DFT results

r2SCAN+rVV10 run on H5O7InP2 [P63mc] finished: closest H–O contact distance = 0.99 angstrom, closest H–P contact distance = 1.39 angstrom, closest P–O contact distance = 1.52 angstrom, closest In–O contact distance = 2.08 angstrom
r2SCAN with HSE06 band edges run on Mg6GeO8 [Fm-3m], magnesium antisite on the germanium site (remark: further charges may be stable) finished: number of unpaired electrons (q = -1) = 1, number of unpaired electrons (q = -2) = 0.00
r2SCAN run on AgIr2Mg3Y3 [P-62m], (0001) face, outermost layer Mg3Ir2, subsurface Y3Ag finished: vacuum work function = 3.6 eV
r2SCAN run on RbHg(HF2)F4 [P-1] finished: ΔE_hull = 0.0 meV per atom, E_coh per atom = 2.68 eV per atom, volumetric mass density = 5.02 g/cm3, formation energy per atom including spin-orbit coupling = -1.716 eV per atom
r2SCAN and r2SCAN+rVV10 run on AuAgBaGeSe4 [C2] finished: largest ωLO among the polar modes = 292 cm⁻¹
r2SCAN+rVV10 with HSE06 band edges run on ilmenite-type SnTiO3, hydrogen at an interstitial site (remark: further charges may be stable) finished: transition level (+/-) above Ev = 1.25 eV
r2SCAN+rVV10 run on BiLa3PN [P21/m] finished: average atomic basin volume of lanthanum from Bader analysis = 25.5 Å³, average atomic basin volume of bismuth from Bader analysis = 56.2 Å³, average atomic basin volume of phosphorus from Bader analysis = 34.0 Å³, average atomic basin volume of nitrogen from Bader analysis = 17.1 Å³
HSE06 run on HZO [Pc], aluminum on the hafnium site paired with lanthanum on the hafnium site, an ordered alloy (remark: shallow levels aren't counted) finished: most negative stable charge state = -2 e
r2SCAN+rVV10 run on a-Hf-Ti-Sc-O (cation ratio Hf:Ti:Sc = 35:34:31) (remark: a learned potential made the glass; this method failed its lab check; its conductivities tend to be low) finished: kAF (T = 300 K) = 0.999 W/m-K, heat diffusivity at 300 K = 0.382 mm²/s
r2SCAN + SOC run on K3SrCO7P [P21/m] finished: r2SCAN+SOC band gap = 4.77 eV
r2SCAN run on PdRh2Sb [I4/mmm] finished: CIELAB lightness = 81, CIELAB a* = 2, b* value = 3, colour coordinate C* (CIELAB) = 3
r2SCAN run on Fe3C-type Pd3Si finished: stiffness matrix element C11 = 195 GPa, stiffness matrix element C12 = 148 GPa, stiffness matrix element C13 = 161 GPa, stiffness matrix element C22 = 262 GPa, stiffness matrix element C23 = 147 GPa, stiffness matrix element C33 = 220 GPa